First-principles data

compound, symmetry, functional, result
C13H16S5, P21, r²SCAN+rVV10, nearest-neighbour C–H distance 1.09 Å; shortest C–C distance 1.36 Å; nearest-neighbour C–S distance 1.66 Å
Sc2Mn17, P1, r²SCAN, shortest Mn–Mn distance 2.47 Å; nearest-neighbour Sc–Mn distance 3.03 Å
Sr2Ca4Bi3O2, "I4/mmm, No. 139", r²SCAN+rVV10, nearest-neighbour Ca–O distance 2.41 Å; nearest-neighbour Sr–O distance 2.47 Å; nearest-neighbour Ca–Bi distance 3.25 Å
Ca2Rh3CuSn4, "P-4m2, No. 115", r²SCAN, nearest-neighbour Rh–Sn distance 2.58 Å; nearest-neighbour Cu–Sn distance 2.61 Å; nearest-neighbour Ca–Rh distance 3.41 Å